Computed values

DFT (r2SCAN) gives a La3In/SiGe(110) Schottky junction an areal energy density of the interface of -1.48 J m⁻². DFT (r2SCAN) predicts that YB2 on O-terminated diamond(111) has an areal energy density of the interface of -5.97 J m⁻². DFT (r2SCAN) gives a Ti2AlN/H-terminated diamond(110) Schottky junction an areal energy density of the interface of 0.62 J m⁻². DFT (r2SCAN) gives NiAl on CdTe(001) an areal energy density of the interface of 1.33 J m⁻². DFT (r2SCAN) gives a W/AlGaAs2(110) Schottky junction an areal energy density of the interface of 1.89 J m⁻². DFT (r2SCAN) predicts that a LaSi2/GaP(110) Schottky junction has an areal energy density of the interface of 0.525 J m⁻². DFT (r2SCAN) predicts that Er3Si5 on Si(001), with segregated Cl has an areal energy density of the interface of 0.51 J m⁻². DFT (r2SCAN) predicts that NiP on AlGaN2(10-10) has an areal energy density of the interface of 1.71 J m⁻². DFT (r2SCAN) gives an OsB2/GaN(0001) Schottky junction an areal energy density of the interface of 2.17 J m⁻². DFT (r2SCAN) predicts that In on ZnO(10-10) has an areal energy density of the interface of 0.69 J m⁻². DFT (r2SCAN) gives a Ti3Cu4/O-terminated diamond(100) Schottky junction an areal energy density of the interface of -4.97 J m⁻². DFT (r2SCAN) gives a Hf3Ge2/AlP(001) Schottky junction an areal energy density of the interface of 0.60 J m⁻².